We ran r²SCAN on TlSO₂F [P2₁/m, #11] and found that its conventional cell volume is 187.9 Å³ and its number of formula units Z is 2. When L21 Rh₂NiSn is calculated with r²SCAN, the conventional cell volume is 231.4 Å³, the number of atoms in the cell is 16 and the volume per atom is 14.46 Å³.